DFT results

2H-carborundum / HSE06 / theoretical minimum vertical gap between the valence and conduction bands 5.06 eV [experimental value: SiC (3C, F-43m): smallest direct gap = 6.0 eV (298 K)]